Calculated properties

[BLYP] Hf5Pd (space group P4/mmm): unit cell volume (6 atoms) = 129.7 Å³
[r²SCAN] Pt3Al (space group P4/mbm): unit cell volume = 236.0 Å³, number of formula units Z = 4
[MACE-MPA-0 (machine-learned potential)] GeTe (space group Pnma): unit cell volume (8 atoms) = 224.2 Å³
[r2SCAN+rVV10] Ta2SiO7 (space group P-1): unit cell volume (Z = 4) = 502.4 Å³
[GGA-PBEsol] NaBiSSe (space group R3m): unit cell volume (hexagonal axes, 12 atoms) = 298.6 Å³
[GGA-PBEsol] NiWSe4 (space group P2/c): unit cell volume = 221.5 Å³, number of atoms in the cell = 12
[GGA-PBE] PrSI (space group P21/c): unit cell volume (Z = 4) = 384.5 Å³, volume per atom = 32.04 Å³
[r2SCAN+rVV10] GaNbC2 (space group R3m): unit cell volume (hexagonal axes, Z = 3) = 160.8 Å³